At the the relaxation of a second structure type (r2SCAN) level, LiZnP (F-43m) shows a computed change of the functional's gap to the ZrBeSi-type form of 0.25 eV and a change of volume to the ZrBeSi-type form of 7.1 %.